DFT results

SnGaMg14 (P4/mmm) / r2SCAN meta-GGA / width of the hyperbolic frequency range: 0.00 eV / average interband ε₂ between 800 and 2500 nm: 61
GaCo2Tm6 (Immm) / r2SCAN meta-GGA / cell volume per atom: 22.6 Å^3/atom
Ga4PAs3 (Cm), neutral As-on-Ga antisite (site 1 of 8), 32-atom cell, from the pure elements / GGA-PBEsol / formation energy E_f: 2.14 eV
Pu2FrF8 (C2/m) / r2SCAN meta-GGA / DOS at E_F with SOC: 0.80 per eV per atom
SnCeO4 (P4/mmm), ε_biax = -4.5% in the (001) plane / HISS / cell volume per atom: 11.1 Å^3/atom
xenon difluoride (I4/mmm) / HSE06+D3 / computed smallest direct gap: 4.832 eV
Ag2ZnSiTe4 (I-4) / HSE06+D3 / computed E_g (direct): 1.73 eV / crystallographic density D_x: 5.98 g/cm3 / signed distance to the hull of all other phases (positive above): 5 meV/atom
perovskite YScO3(001) deposited on perovskite PrScO3(100) / r2SCAN+rVV10 / interface separation energy: 2.93 J/m2 / shortest nearest-neighbour distance across the interface: 2.04 angstrom / interface dipole: -0.06 eV
film of cubic GeTe(110) on tetragonal BaTiO3(100), fit 4 / r2SCAN+rVV10 with HSE06 band edges / VBM of GeTe relative to BaTiO3: 3.27 eV / CBM of GeTe relative to BaTiO3: 0.272 eV
Co2FeF6 (P42/mnm) / r2SCAN+U shifted to the HSE06 gap / static refractive index n(0): 1.55 / high-frequency dielectric constant ε_∞: 2.39 / 589 nm refractive index: 1.56 / static electronic birefringence: 0.014 / birefringence (λ = 589 nm): 0.014 / Abbe number: 62
K2WO4 (C2/m) / r2SCAN meta-GGA / elastic stiffness constant C46: 1.0 GPa
LuCo3 (R-3m) / r2SCAN + spin-orbit coupling / magnetocrystalline anisotropy coefficient: 3.31 MJ/m³ / MAE: 0.39 meV per magnetic atom / anisotropy field B_a: 9.5 T / dimensionless magnetic hardness (κ): 2.32 / theoretical limit of the magnetic energy product (BH)_max: 154 kJ/m³ / spin magnetisation: 0.88 T
SnMnLiS4 (Imma) / r2SCAN meta-GGA / avg. Bader vol. (Li): 3.7 Å^3 / avg. Bader vol. (Mn): 10.4 Å^3 / avg. Bader vol. (Sn): 14.4 Å^3 / avg. Bader vol. (S): 28.2 Å^3
BaCuZn2 (R-3m) / r2SCAN meta-GGA / computed E_gap: 0.00 eV
MgTe2O5 (Pbcn), tellurium self-interstitial (Te_i) / HSE06 hybrid DFT (remark: further charges may be stable) / (2+/4+) CTL above the VBM: 0.54 eV / (2+/4+) CTL below the CBM: 2.83 eV / (0/2+) CTL above the VBM: 1.23 eV / (0/2+) CTL below the CBM: 2.14 eV / (2-/0) CTL above the VBM: 2.03 eV / (2-/0) CTL below the CBM: 1.33 eV
AgCo2F6 (P-1) / r2SCAN+U / avg. Bader vol. (Ag): 16.1 Å^3 / avg. Bader vol. (Co): 8.9 Å^3 / avg. Bader vol. (F): 13.5 Å^3